Simulation summary

formula; symmetry; functional; C11 [GPa]; C12 [GPa]; C13 [GPa]; C33 [GPa]; C44 [GPa]; C14 [GPa]
Li₈CeO₆; R3̄; DFT-r2SCAN; 157; 48.4; 46.4; 160; 55.3; -6.1